[DFT (r2SCAN)] YU₂O₆ (space group #71) (remark: the magnetic order is undecided): largest site-resolved magnetic moment = 1.34 μ_B, saturation magnetization = 0.30 T